DFT results

According to a learned potential, quasi-harmonic to first order, on a structure that the potential relaxed and DFT didn't, perovskite potassium trifluoromagnesate [#221] has a linear thermal expansion coefficient α_c at 300 K calculated with a machine learning interatomic potential of 17.6 10⁻⁶/K. According to PBE, Cs2AuSb [Cmcm] has a theoretical min. direct gap of 1.13 eV. At the the learned potential PET-MAD, at its own relaxed structure and not DFT's level, ScRe4Al8 intermetallic [#139] shows a V_0 (MLIP-relaxed structure) of 14.87 A^3/atom, a formation energy ΔE_f with structures relaxed and evaluated by a machine-learned interatomic potential of -0.319 eV atom⁻¹ and a ΔE_MLIP vs. competing phases (all phases MLIP-relaxed) of 76 meV atom⁻¹. According to r2SCAN, NaBiMgIrO6 [#146] has a maximum local magnetic moment of 1.01 μB, a μ_0M of 0.00 T and an energy gain of the FM state over the most stable alternative spin configuration of -98.6 meV per magnetic atom. At the PBEsol level, lutetium indium carbide (Lu3InC) [#221] shows a formation enthalpy of -0.59 eV atom⁻¹. At the r²SCAN+U level, manganese fluoride (Mn2F7) [#4] (remark: the magnetic order is undecided) shows a maximum local magnetic moment of 3.27 μB, a μ_0M of 0.77 T and an energy gain of the FM state over the most stable alternative spin configuration of 0.0 meV per magnetic atom. According to r²SCAN+rVV10, TlBiS2 [R3m] (gap: HSE06, wavelength: 589, thickness: 500) has a theoretical Kane energy E_P of the lowest direct interband transition of 1.09 eV. According to r2SCAN, rhodium aluminum silicide (Rh2AlSi) [#225] has a ρ of 8.35 g/cm^3, an energy above the convex hull of competing phases of 168 meV atom⁻¹, an E_coh per atom of 5.62 eV atom⁻¹ and a D(E_F) of 0.46 per eV per atom. At the r²SCAN+rVV10 level, ScAg2Zn3 intermetallic [#123] shows a cell volume per atom of 16.2 A^3/atom. At the r2SCAN level, D022 HfAl3 [I4/mmm] shows a ρ of 6.33 g/cm^3, an energy above the convex hull of competing phases of 14 meV atom⁻¹, an E_coh per atom of 4.71 eV atom⁻¹ and a D(E_F) of 0.29 per eV per atom. According to r²SCAN, with faces that a learned potential relaxed and DFT didn't, LiZr2MoIn2 intermetallic [#123] has a 5 nm particle formation energy from slabs optimized with a machine learning potential rather than DFT of -0.038 eV atom⁻¹. At the HSE06 level, PaO2Br [#63] shows a theoretical min. direct gap of 3.88 eV. At the PBEsol level, LiPt2 intermetallic [#227] (remark: doubtful) shows a Grüneisen γ(300 K) of 1.680. At the r²SCAN+rVV10 level, cesium lanthanum sulfide (CsLaS2) [#166] shows a formation enthalpy of -2.19 eV atom⁻¹. At the HSE06 level, lithium chloride [#186] shows a theoretical E_g of 7.42 eV. Experimentally, LiCl (phase not stated) has a band gap of 9.4 eV (minimum gap). At the PBE level, cobalt chromium fluoride (CoCrF6) [#148] shows a ρ of 3.74 g/cm^3, an energy above the convex hull of competing phases of -38 meV atom⁻¹, an E_coh per atom of 4.25 eV atom⁻¹ and a D(E_F) of 0.89 per eV per atom.